Computed values

MgCoCr4O8 (F-43m) was studied in r2SCAN+U, where its root-mean-square displacement of Mg along one axis at 298 K equals 0.069 Å, its root-mean-square displacement of Co along one axis at 298 K equals 0.067 Å, its root-mean-square displacement of Cr along one axis at 298 K equals 0.057 Å and its root-mean-square displacement of O along one axis at 298 K equals 0.067 Å. hexagonal EuHgSn (P6_3mc, #186) was studied in r2SCAN, where its root-mean-square displacement of Eu along one axis at 298 K equals 0.111 Å, its root-mean-square displacement of Hg along one axis at 298 K equals 0.125 Å and its root-mean-square displacement of Sn along one axis at 298 K equals 0.101 Å.